Formula & Symmetry & System & Functional & Remark & Seebeck coefficient S at T = 600 K and doping concentration 1e+18 cm⁻³ [μV/K] & Seebeck coefficient S at T = 600 K and doping concentration 1e+19 cm⁻³ [μV/K] & Seebeck coefficient S at T = 600 K and doping concentration 1e+20 cm⁻³ [μV/K] & Seebeck coefficient S at T = 600 K and doping concentration 1e+21 cm⁻³ [μV/K] \\
\hline
Cu₂MgSiTeSe₃ & No. 8 & valence-band holes & r2SCAN + SOC & The undoped crystal's own electrons and holes change the coefficient by 10 μV/K or more up to 10¹⁸ per cm³ at 900 K, and the second set's often at heavier doping and lower temperature too. Those values hang on the gap, and on giving electrons and holes the same relaxation time. r2SCAN usually makes a gap too narrow. HSE06 gives these bands a gap of 1.70 eV & 652 & 456 & 275 & 138 \\